Simulation summary

SrRh₂Si₂ (#139) by DFT (r2SCAN) -> cell volume (Z = 2) 179.8 Å³, volume per atom 17.98 Å³
K2MgPdF6 (P4/mmm) by DFT (r2SCAN) -> cell volume 142.2 Å³, number of atoms in the cell 10
WP₂ (#36) by HSEsol+SOC -> cell volume 171.4 Å³, number of atoms in the cell 12
Pb₂SnSiSb₄ (#82) by optB88-vdW -> cell volume 478.3 Å³, number of formula units Z 2
Sn5C3 (P-43m) by DFT (PBEsol) -> cell volume (Z = 1) 160.3 Å³, volume per atom 20.04 Å³
Ag₂PdS₂ (#36) by DFT (r2SCAN) -> cell volume (20 atoms) 375.0 Å³
TiWC (P3m1) by DFT (PBEsol) -> cell volume 36.89 Å³, number of formula units Z 1
Sc₃MgN (#221) by DFT (r2SCAN) -> cell volume 91.90 Å³, number of formula units Z 1
Ta (Im-3m) by PET-OMat-S (machine-learned potential) -> cell volume (2 atoms) 36.50 Å³
BaCu₂ZrS₄ (#23) by DFT (r2SCAN) -> cell volume (Z = 2) 386.4 Å³
Hf₃Fe₂In (#123) by DFT (r2SCAN) -> cell volume 107.3 Å³, number of formula units Z 1
Sc6FeZn2 (I4/mmm) by DFT (PBEsol) -> cell volume (Z = 2) 348.1 Å³
Si₄Ge₃C (#8) by hybrid DFT (HSE06) -> cell volume 290.7 Å³, number of formula units Z 2, volume per atom 18.17 Å³
Sc4BiS2 (Cmcm) by r2SCAN+rVV10 -> cell volume 577.6 Å³, number of formula units Z 4
LuTaS₄ (#13) by DFT (r2SCAN) -> cell volume (Z = 2) 254.1 Å³
Cd2OS (Pnma) by PBE0-1/3 -> cell volume (16 atoms) 303.5 Å³
CsPb₂I₅ (#140) by PBEsol+D3 -> cell volume (32 atoms) 1221 Å³
CrB-type SrGe (#63) by DFT (PBE) -> cell volume (Z = 4) 234.5 Å³
Tl₂BaSnTe₄ (#121) by r2SCAN+rVV10 -> cell volume (16 atoms) 561.8 Å³
EuZr(BO₃)₂ (#148) by DFT (r2SCAN) -> cell volume (hexagonal axes, 30 atoms) 365.7 Å³
Si2Se3S (C2) by DFT (PBE) -> cell volume (12 atoms) 316.7 Å³
BeZnHgSe₃ (#8) by hybrid DFT (HSE06) -> cell volume (Z = 2) 271.8 Å³
Cl2·H2O (P21) by r2SCAN+D4 -> cell volume (10 atoms) 171.4 Å³, volume per atom 17.14 Å³
B2AlAsSb2 (P3m1) by DFT (PBEsol) -> cell volume 117.4 Å³, number of formula units Z 1
AlGe₃N₅ (#12) by hybrid DFT (HSE06) -> cell volume 1287 Å³, number of formula units Z 12
SmPN₃ (#15) by DFT (r2SCAN) -> cell volume 501.6 Å³, number of atoms in the cell 40
Ca₂CuZn₂P₃ (#194) by DFT (r2SCAN) -> cell volume 299.5 Å³, number of formula units Z 2
Mn3Pd5Sn2 (R-3m) by DFT (r2SCAN) -> cell volume (hexagonal axes, 60 atoms) 963.6 Å³
TiFeCoSn (F-43m) by r2SCAN+rVV10 (remark: doubtful) -> cell volume (Z = 4) 221.1 Å³, volume per atom 13.82 Å³
CaMgSn₂P₄O₁₆ (#12) by DFT (r2SCAN) -> cell volume (48 atoms) 579.6 Å³, volume per atom 12.08 Å³
MgMnIrO₆ (#149) by DFT (r2SCAN) -> cell volume (Z = 1) 94.50 Å³
KMnO₂ (#63) by r2SCAN+U -> cell volume 275.2 Å³, number of atoms in the cell 16